DFT results

DFT (r2SCAN) predicts that NdAgTe2 (space group P-3m1, trigonal) has a unit-cell volume of 121.5 Å³ and a number of atoms in the cell of 4.
revPBE predicts that PbSn3O8 (space group Cmmm, orthorhombic) has a unit-cell volume (Z = 2) of 330.7 Å³.
DFT-PBEsol gives SrMnTeO6 (space group P312, trigonal) a unit-cell volume (9 atoms) of 120.3 Å³ and a volume per atom of 13.36 Å³.
SevenNet-l3i5 (machine-learned potential) predicts that Zr2CO (space group P4/mmm, tetragonal) has a unit-cell volume (4 atoms) of 49.98 Å³.
rev-vdW-DF2 gives Sn2PtSe6 (space group C2/m, monoclinic) a unit-cell volume of 437.8 Å³, a number of formula units Z of 2 and a volume per atom of 24.32 Å³.
r2SCAN+U predicts that BaSrCo2O6 (space group P-6m2, hexagonal) has a unit-cell volume of 126.2 Å³, a number of formula units Z of 1 and a volume per atom of 12.62 Å³.
PET-OMat-S (machine-learned potential) gives Nb2Cu3 (space group P4/nmm, tetragonal) a unit-cell volume of 144.8 Å³ and a number of formula units Z of 2.
r2SCAN+rVV10 predicts that GdCu2Br5 (space group I4/m, tetragonal) has a unit-cell volume of 433.6 Å³ and a number of formula units Z of 2.